Simulation summary

| Crystal | Space group | Method | Remark | Relative energy vs. the I41/amd polymorph [meV atom⁻¹] |
|---|---|---|---|---|
| SrSi2 | P6_3/mmc | HISS | doubtful: it includes the strain energy of another functional's geometry | -7.15 |